* 2H-WS2: r2SCAN+rVV10 average second-order on-site IFC of W atoms 448 N/m, average second-order on-site IFC of S atoms 228 N/m
* Sc4N2S3 [C2/m]: DFT (r2SCAN) average second-order on-site IFC of Sc atoms 194 N/m, average second-order on-site IFC of N atoms 226 N/m, average second-order on-site IFC of S atoms 123 N/m